First-principles data

When Hf2O6Ti (#14) is calculated with r2SCAN, harmonic, the first phonon band gap edge ratio from r2SCAN (upper/lower, 1 when there is no gap) is 1, the r2SCAN ZPE is 70.4 meV atom⁻¹ and the phonon entropy at 298 K calculated with r2SCAN is 162.9 J/(mol K).

When Si3Tc5 (#140) is calculated with r2SCAN, harmonic, the first phonon band gap edge ratio from r2SCAN (upper/lower, 1 when there is no gap) is 1, the r2SCAN ZPE is 42.8 meV atom⁻¹ and the phonon entropy at 298 K calculated with r2SCAN is 216.0 J/(mol K).

We ran r2SCAN, harmonic on Al2Ca3O6 (#139) (element: O) and found that its first phonon band gap edge ratio from r2SCAN (upper/lower, 1 when there is no gap) is 1, its r2SCAN ZPE is 70.1 meV atom⁻¹, its phonon entropy at 298 K calculated with r2SCAN is 191 J/(mol K), its centroid of the O-projected phonon DOS calculated with r2SCAN is 427 1/cm, its O-sublattice mean force constant at the r2SCAN level is 211 N/m and its RMS displacement of O along one axis at 0 K (r2SCAN) is 0.0577 Å. Experiment gives Al2Ca3O6 (Pa-3) a standard entropy of 49.1 cal/(mol K) (298 K).

We ran r2SCAN+rVV10, harmonic on Mg3B4O (R-3m) and found that its first phonon band gap edge ratio from r2SCAN (upper/lower, 1 when there is no gap) is 1, its r2SCAN ZPE is 86.3 meV atom⁻¹ and its phonon entropy at 298 K calculated with r2SCAN is 96.8 J/(mol K).